DFT results

alpha-cerium(III) sulfide, temperature: 300 K by r2SCAN => lattice thermal conductivity along the a axis 2.0 W m⁻¹ K⁻¹, b-axis lattice thermal conductivity 3.4 W m⁻¹ K⁻¹, lattice part of the thermal conductivity along c 1.8 W m⁻¹ K⁻¹; vs observed: Ce2S3 (cubic, I-43d): thermal conductivity 3.88 W/(m K); Ce2S3 (γ, Th3P4-defect structure, I-43d): thermal conductivity 3.52 W/(m K)